Simulation summary

Q: What does r2SCAN0 give for AlNb2C MAX phase in P63/mmc?
A: The elastic modulus C33 is 332 GPa, the elastic modulus C44 is 153 GPa and the elastic modulus C66 is 86.4 GPa.

Q: What does HSE06+D3(BJ) give for trigonal PtTiS2Se2 in P-3m1?
A: The elastic modulus C33 is 47.16 GPa, the elastic modulus C44 is 24.14 GPa and the ν_VRH is 0.232.

Task: estimate the RPBE result for spinel Ga2ZnO4 in Fd-3m.
Answer: elastic modulus C33 216 GPa, elastic modulus C44 102 GPa and elastic modulus C66 102 GPa

Task: estimate the PBEsol result for Sc2PBi in P63/mmc.
Answer: elastic modulus C33 127.9 GPa, elastic modulus C44 62.13 GPa and ν_VRH 0.369

Task: estimate the PBEsol result for trigonal AlRbGeBr6 in P312.
Answer: elastic modulus C33 13.85 GPa, elastic modulus C44 5.61 GPa, ν_VRH 0.340, longitudinal wave velocity of the polycrystalline aggregate 2.431 km/s, transverse acoustic velocity vT in polycrystalline form 1.196 km/s and Debye temperature from elastic constants 122.9 K

Q: What does r2SCAN give for Nb2Ir2GaBi in I-42d?
A: The elastic modulus C33 is 254.7 GPa, the elastic modulus C44 is 74.17 GPa, the ν_VRH is 0.328, the longitudinal wave velocity of the polycrystalline aggregate is 4.720 km/s, the transverse acoustic velocity vT in polycrystalline form is 2.387 km/s and the Debye temperature from elastic constants is 295.7 K.

Task: estimate the r2SCAN+D3 result for gamma-Ge3N4 in Fd-3m.
Answer: elastic modulus C33 414 GPa, elastic modulus C44 247 GPa and elastic modulus C66 247 GPa

Task: estimate the GAM result for trigonal Cd3STe2 in P3m1.
Answer: elastic modulus C33 62.08 GPa, elastic modulus C44 11.49 GPa, ν_VRH 0.326, longitudinal wave velocity of the polycrystalline aggregate 3.193 km/s, transverse acoustic velocity vT in polycrystalline form 1.622 km/s and Debye temperature from elastic constants 166.3 K

Q: What does revPBE+D3 give for α-Ti in P63/mmc?
A: The elastic modulus C33 is 214 GPa, the elastic modulus C44 is 45.9 GPa and the elastic modulus C66 is 53.0 GPa.
Experiment gives it a C33 of 181 GPa (hcp), a C44 of 46.7 GPa (hcp) and a C66 of 35 GPa (hcp).

Task: estimate the HSEsol result for rhombohedral K2MgC2O6 in R-3m.
Answer: elastic modulus C33 61.3 GPa, elastic modulus C44 11.7 GPa and elastic modulus C66 61.6 GPa

Task: estimate the PBEsol result for trigonal SnAgCsCl6 in P312.
Answer: elastic modulus C33 16.19 GPa, elastic modulus C44 5.77 GPa, ν_VRH 0.366, longitudinal wave velocity of the polycrystalline aggregate 2.525 km/s, transverse acoustic velocity vT in polycrystalline form 1.160 km/s and Debye temperature from elastic constants 120.8 K

Task: estimate the r2SCAN+D4 result for rock-salt LiBr in Fm-3m.
Answer: elastic modulus C33 50.9 GPa, elastic modulus C44 21.8 GPa and elastic modulus C66 21.8 GPa
Measurements on LiBr (Fm-3m) find a C44 of 19.3 GPa (rocksalt).

Q: What does PBEsol give for rhombohedral Ru12LaB6 in R-3m?
A: The elastic modulus C33 is 407.4 GPa, the elastic modulus C44 is 115.8 GPa, the ν_VRH is 0.317, the longitudinal wave velocity of the polycrystalline aggregate is 6.439 km/s, the transverse acoustic velocity vT in polycrystalline form is 3.335 km/s and the Debye temperature from elastic constants is 481.5 K.

Task: estimate the r2SCAN+D3(BJ) result for rhombohedral Y2MgTe4 in R-3m (constrained to the MgBi2Te4 lattice).
Answer: elastic modulus C33 41.57 GPa, elastic modulus C44 11.90 GPa and ν_VRH 0.243

Q: What does BEEF-vdW give for triclinic WCuO4?
A: The elastic modulus C33 is 141 GPa, the elastic modulus C44 is 62.6 GPa and the elastic modulus C66 is 57.6 GPa.

Task: estimate the optB88-vdW result for 211 MAX phase AlTa2C.
Answer: elastic modulus C33 323 GPa, elastic modulus C44 150 GPa and elastic modulus C66 109 GPa